Q: What does PBE give for WMoGe2Si2 (C2/m)?
A: The cell volume V is 174.1 Å³ and the number of formula units Z is 2.

Q: What does r²SCAN give for tetragonal RbMnRhAs2 (I-4m2, tetragonal)?
A: The unit-cell volume (Z = 2) is 227.7 Å³ and the volume per atom is 22.77 Å³.